Q: What does r²SCAN give for tetragonal YIrGe [P4/nmm]?
A: The mean net atomic charge of Y from Bader analysis is 1.62 e, the mean net atomic charge of Ir from Bader analysis is -1.04 e and the mean net atomic charge of Ge from Bader analysis is -0.58 e.

Task: estimate the r²SCAN+rVV10 result for hexagonal InS [P-6m2].
Answer: mean net atomic charge of In from Bader analysis 0.89 e and mean net atomic charge of S from Bader analysis -0.89 e

Task: estimate the r²SCAN result for tetragonal CaIn₂Ga₂ [I4/mmm].
Answer: mean net atomic charge of Ca from Bader analysis 1.42 e, mean net atomic charge of In from Bader analysis -0.16 e and mean net atomic charge of Ga from Bader analysis -0.55 e

Q: What does r²SCAN+rVV10 give for orthorhombic PdIn₁₀S₁₀ [Pbam]?
A: The mean net atomic charge of Pd from Bader analysis is -0.95 e, the mean net atomic charge of In from Bader analysis is 1.06 e and the mean net atomic charge of S from Bader analysis is -0.97 e.

Q: What does r²SCAN give for BaNiRhZn [R3m]?
A: The mean net atomic charge of Ba from Bader analysis is 1.20 e, the mean net atomic charge of Ni from Bader analysis is -0.32 e, the mean net atomic charge of Rh from Bader analysis is -0.90 e and the mean net atomic charge of Zn from Bader analysis is 0.03 e.

Q: What does r²SCAN give for K2LaTa5O15 [P4/mbm]?
A: The mean net atomic charge of K from Bader analysis is 0.88 e, the mean net atomic charge of La from Bader analysis is 2.19 e, the mean net atomic charge of Ta from Bader analysis is 3.07 e and the mean net atomic charge of O from Bader analysis is -1.29 e.

Task: estimate the r²SCAN result for Ba2SrSc2O6 [I4/mmm].
Answer: mean net atomic charge of Ba from Bader analysis 1.52 e, mean net atomic charge of Sr from Bader analysis 1.59 e, mean net atomic charge of Sc from Bader analysis 1.99 e and mean net atomic charge of O from Bader analysis -1.44 e

Task: estimate the r²SCAN result for tetragonal LaCoRuGe₂ [I-4m2].
Answer: mean net atomic charge of La from Bader analysis 1.56 e, mean net atomic charge of Co from Bader analysis -0.20 e, mean net atomic charge of Ru from Bader analysis -0.64 e and mean net atomic charge of Ge from Bader analysis -0.36 e